First-principles data

- SiAlYOxNy glass (Si:Al:Y = 62:31:7, O:N = 74:26): r2SCAN (remark: a learned potential made the glass) ΔE_form -2.475 eV per atom
- amorphous Si67La33 oxynitride with 20% N: r2SCAN (remark: a learned potential made the glass) ΔE_form -2.790 eV per atom
- SiMgOxNy glass (Si:Mg = 93:7, O:N = 76:24): r2SCAN (remark: a learned potential made the glass) ΔE_form -2.390 eV per atom